Within rev-vdW-DF2, GeSb₄Se₇ (P3̄m1, trigonal) is found to have a cell volume V of 315.1 Å³ and a number of atoms in the cell of 12.